MnPt9Al2 (P4/mmm) by r²SCAN + SOC → orbital moment μL of Mn for spins parallel to the a axis 0.020 Bohr magnetons